First-principles data

ThOS(001) on a cubic PbTiO3(100) substrate
functional: r2SCAN+rVV10 with HSE06 band edges
valence offset (film less substrate): -1.10 eV
conduction offset (film less substrate): -1.96 eV

Cu2ZnSiTe4(001) on a NdOBr(001) substrate
functional: r2SCAN+rVV10 with HSE06 band edges
remark: 4f levels left out
valence offset (film less substrate): 3.43 eV
conduction offset (film less substrate): -1.18 eV

P42/mnm TiO2(110) on Ibam Ba2ZnSb2(110)
functional: r2SCAN+rVV10 with HSE06 band edges
valence offset (film less substrate): -3.08 eV
conduction offset (film less substrate): -0.32 eV

P-4m2 HgCdTe2(100) [zincblende (110)] on I-42d CuGaSe2(110)
functional: r2SCAN+rVV10 with HSE06 band edges
valence offset (film less substrate): 0.0201 eV
conduction offset (film less substrate): -0.911 eV